Calculated properties

V_{Sc} in Ga1 Sc3 Te6 (space group Cmc2_1) (site 8b at 0.18 0.4 0.11) was studied in hybrid DFT (HSE06) (remark: further charges may be stable), where its (+/-) charge transition level above the VBM equals 0.29 eV, its (+/-) charge transition level below the CBM equals 0.76 eV, its (-/3-) charge transition level above the VBM equals 0.55 eV and its (-/3-) charge transition level below the CBM equals 0.50 eV.
Within WC, Nb1 Ni1 Ta1 (space group P4/nmm) is found to have a density of states N(E) averaged over approximately EF ± 0.2 eV of 0.880 states/eV per atom.
Na2 Pb1 S3 Se1 Zn1 (space group Cm) was studied in MS-B86bl, where its theoretical bandgap energy equals 0.69 eV.
Within DFT (r2SCAN), V_{Se}[0] in Nb2 Se1 (space group C2/m) (site 4i at 0.42 0 0.81, Se-rich) is found to have an E_f (unrelaxed) of 3.61 eV and a net moment change of 0.0 μB.